[PET-OMat-S (machine-learned potential)] tungsten molybdenum oxide (WMoO6) in P4/n, No. 85: unit cell volume = 225.8 Å³, number of formula units Z = 2
[HSE06] K2Al2SeSTe2 in C2, No. 5: unit cell volume = 512.7 Å³, number of formula units Z = 2
[PBE+D3(BJ)] ordered CdS0.5Se0.5 in Pmc2_1, No. 26: unit cell volume (8 atoms) = 218.0 Å³, volume per atom = 27.25 Å³
[PBEsol] In3NP2 in Cmc2_1, No. 36: unit cell volume = 518.8 Å³, number of formula units Z = 4, volume per atom = 21.62 Å³